Compound & Symmetry & Method & Result \\
\hline
NiCuAl4 & P4/mmm & PBEsol & cell volume V (Z = 1) 92.13 Å³ \\
YClBr$_{2}$ & C2/m & r²SCAN+D3(BJ) & cell volume V (Z = 4) 540.7 Å³ \\
PbSiSb$_{2}$ & R3m & rev-vdW-DF2 & cell volume V (hexagonal axes, 12 atoms) 421.4 Å³ \\
cubic Laves phase LuAl2 & Fd-3m & r2SCAN & cell volume V 457.7 Å³; number of atoms in the cell 24 \\